Computed values

Gd4Ga2O9 [P21/c]; harmonic phonons (r2SCAN, with PBEsol's Born charges); first phonon band gap edge ratio from r2SCAN (upper/lower, 1 when there is no gap): 1.03; zero-point vibrational energy (ZPVE) from the r2SCAN meta-GGA: 59.1 meV/atom; r²SCAN-calculated S_vib at 298 K: 340 J/(mol K); harmonic phonon specific heat Cph at 298 K using the r2SCAN functional: 300 J/(mol K)